Computed values

crystal & space group & system & theory & remark & result \\
\hline
I41md NbP(101) on P-3m1 MgAl2C2(0001) & - & - & r2SCAN+rVV10 & - & shortest distance across 2.00 Å; interface dipole 1.21 eV \\
C$_{10}$H$_{18}$CaO$_{5}$ & No. 2 & - & r2SCAN+rVV10 & - & energy above hull 56 meV/atom; cohesive energy 4.62 eV/atom; density 1.49 g/cm³ \\
amorphous Sn$_{0.52}$Ge$_{0.3}$In$_{0.18}$O$_{1.91}$ & - & - & r2SCAN+rVV10 & a learned potential made the glass & density 6.12 g/cm³ \\
ZrO$_{2}$(210) [Pca2$_{1}$]/LaNbO$_{4}$(010) [C2/c] & - & - & r2SCAN+rVV10 with HSE06 band edges & - & valence offset (film less substrate) 0.417 eV; conduction offset (film less substrate) 0.657 eV \\
Ba5Ti2N6 & P-1 & holes & HSE06 + spin-orbit coupling & - & highest power factor over relaxation time (300 K) 11 ×10¹⁰ W/(m K² s) \\
CoRh$_{3}$Bi$_{4}$P$_{4}$ & No. 1 & -3% biaxial strain in the (100) plane, other dimensions held & r²SCAN & doubtful: the average over energy may be far from the value at the Fermi level itself, and can even change the other way & density of states within about 0.4 eV of the Fermi level 0.174 states/eV per atom \\
Ba2Sc4Os2SnGe & P4/nmm & - & r²SCAN & - & density 6.73 g/cm³; energy above competing phases 3 meV/atom; cohesive energy 5.03 eV/atom; states at Fermi level 0.09 per eV per atom \\
NaNbS$_{6}$(11$\bar{1}$) & No. 9 & - & r2SCAN+rVV10 & perhaps lowered by a distortion & surface energy 0.27 J/m² \\
Sr$_{5}$PoSe$_{4}$ & No. 87 & - & r2SCAN + spin-orbit coupling & - & r2SCAN gap with the coupling 2.02 eV \\
Ag$_{12}$Sb$_{4}$S$_{13}$ & No. 217 & Mössbauer hyperfine parameters of 121Sb & r²SCAN & - & isomer shift against InSb (Sb) -3.05 mm/s; quadrupole coupling (Sb) 10.93 mm/s; field gradient Vzz (Sb) -24.9 ×10²¹ V/m²; field gradient's asymmetry (Sb) 0.00 \\
HfTeH$_{2}$ & No. 31 & - & PBEsol & without LO-TO splitting & top optical phonon 1309 cm⁻¹ \\
CuOF$_{2}$ & No. 12 & - & r2SCAN+rVV10 & - & electrons per atom (filled shells, Cu 3d) 9.1; band centre from the valence band top (filled shells, Cu 3d) -2.18 eV; electrons per atom (filled shells, O 2p) 3.7; band centre from the valence band top (filled shells, O 2p) -4.73 eV; electrons per atom (filled shells, F 2p) 5.7; band centre from the valence band top (filled shells, F 2p) -4.48 eV \\
WO$_{3}$(001) [P4/nmm]/Cs$_{2}$TeBr$_{6}$(100) [Fm$\bar{3}$m] & - & - & r2SCAN+rVV10 with HSE06 band edges & - & valence offset (film less substrate) -2.16 eV; conduction offset (film less substrate) -2.93 eV \\
RbMgBi & No. 129 & -2.25% biaxial strain in the (110) plane, other dimensions held & B1WC & - & computed smallest direct gap 1.326 eV; energy relative to the unstrained cell 6.552 meV/atom; mean in-plane stress, positive in tension -1.329 GPa \\
bixbyite In$_{2}$O$_{3}$ & - & - & the study of doping limits (r2SCAN, against HSE06's band edges) & - & p-type doping limit above the valence-band top 0.94 eV; n-type doping limit below the conduction-band bottom -2.18 eV \\
Y4CoGa3 & Pmm2 & - & r²SCAN & - & shear modulus 35.1 GPa; Young's modulus 89.9 GPa; Poisson ratio 0.28; density 5.59 g/cm³; hydrostatic bulk modulus 67.3 GPa; universal anisotropy index 1.2 \\
Ag$_{2}$MgSiS$_{4}$ & No. 82 & Si vacancy & HSE06 & further charges may be stable & transition level above valence band (+2/+1) 0.90 eV; transition level below conduction band (+2/+1) 2.03 eV; transition level above valence band (+1/0) 0.91 eV; transition level below conduction band (+1/0) 2.02 eV; transition level above valence band (0/-2) 1.22 eV; transition level below conduction band (0/-2) 1.71 eV \\
LaCuP & No. 187 & - & r²SCAN & - & reflectance (450 nm) 37 %; reflectance (550 nm) 44 %; reflectance (633 nm) 43 %; reflectance (650 nm) 43 % \\
RbKLi$_{2}$O$_{2}$ & No. 129 & - & r2SCAN+rVV10 & - & density 3.42 g/cm³; energy above competing phases 14 meV/atom; cohesive energy 3.36 eV/atom \\
MnRhP & P-62m & neutral Mn vacancy, Mn-rich & r²SCAN & - & unrelaxed formation energy 1.17 eV; change of net moment 3.8 μB \\
BaAg$_{2}$SnS$_{4}$ & No. 23 & conduction electrons & r2SCAN + spin-orbit coupling & The undoped crystal's own electrons and holes change the coefficient by 10 μV/K or more up to 10¹⁸ per cm³ at 900 K, and the second set's often at heavier doping and lower temperature too. Those values hang on the gap, and on giving electrons and holes the same relaxation time. r2SCAN usually makes a gap too narrow. HSE06 gives these bands a gap of 1.38 eV & Seebeck coefficient at 300 K (doping 1e+18 per cm³) -351 μV/K; Seebeck coefficient at 300 K (doping 1e+19 per cm³) -167 μV/K; Seebeck coefficient at 300 K (doping 1e+20 per cm³) -48 μV/K \\
MgBe$_{2}$As$_{2}$ & No. 164 & - & r²SCAN & - & vibrational free energy (50 K) 50 meV/atom; vibrational free energy (100 K) 48 meV/atom; vibrational free energy (200 K) 36 meV/atom; vibrational free energy (298 K) 15 meV/atom; vibrational free energy (600 K) -88 meV/atom; vibrational free energy (1000 K) -283 meV/atom \\
Ba$_{6}$Pt$_{2}$P & No. 12 & - & r2SCAN+rVV10 & - & absorption of a small sphere in water (400 to 700 nm) 23 μm²/μm³; absorption of a small sphere in water (700 to 1350 nm) 14 μm²/μm³ \\
Zn$_{2}$NCl & No. 122 & - & r2SCAN + spin-orbit coupling & - & valence spin splitting 0.00 meV; conduction spin splitting 0.00 meV \\